DFT results

YO2 in Fm-3m | DFT-r2SCAN | volume of the unit cell (12 atoms): 158.2 Å³ | volume per atom: 13.18 Å³
Re₂ZnAl₂Si in P4mm, #99 | DFT-r2SCAN | volume of the unit cell: 83.64 Å³ | number of atoms in the cell: 6
Pb₃CdSn₂Te₆ in Amm2, #38 | WC | volume of the unit cell: 763.5 Å³ | number of atoms in the cell: 24
La₂Ni₄AgGe₃ in P4̄m2, #115 | DFT-r2SCAN | volume of the unit cell (Z = 1): 174.5 Å³ | volume per atom: 17.45 Å³
Ba2MnTaO6 in Pnma | r²SCAN+U | volume of the unit cell (40 atoms): 538.0 Å³
IrCuGa₂ in Cmme, #67 | DFT-r2SCAN | volume of the unit cell (16 atoms): 217.1 Å³
Li₂HgSiS₂Se₂ in Fmm2, #42 | DFT (LDA) | volume of the unit cell: 677.0 Å³ | number of atoms in the cell: 32 | volume per atom: 21.16 Å³
TiCoSi₄ in Amm2, #38 | DFT-r2SCAN | volume of the unit cell (12 atoms): 154.4 Å³ | volume per atom: 12.87 Å³
GdNbB₄ in P6/mmm, #191 | DFT-r2SCAN | volume of the unit cell (Z = 1): 63.30 Å³
Sc₄Co₇Ge₆ in Im3̄m, #229 | DFT-r2SCAN | volume of the unit cell (34 atoms): 475.7 Å³ | volume per atom: 13.99 Å³
NbW₄Mo₅ in P4/mmm, #123 | DFT-PBEsol | volume of the unit cell (Z = 1): 156.3 Å³
Hf₃AuN in Cmcm, #63 | DFT-r2SCAN | volume of the unit cell: 335.6 Å³ | number of formula units Z: 4
ordered Ta₀.₂₅Nb₀.₇₅Se₂ in Cmmm, #65 | DFT-PBEsol | volume of the unit cell (24 atoms): 544.6 Å³
Ba₂UAs₃ in C2/m, #12 | r²SCAN+rVV10 | volume of the unit cell: 759.4 Å³ | number of formula units Z: 4
titanite-type CaSi₂O₅ in C2/c, #15 | DFT-HSE06 | volume of the unit cell: 322.1 Å³ | number of formula units Z: 4
Sc₂₇GeN₂₄ in P4mm, #99 | DFT-r2SCAN | volume of the unit cell: 633.9 Å³ | number of formula units Z: 1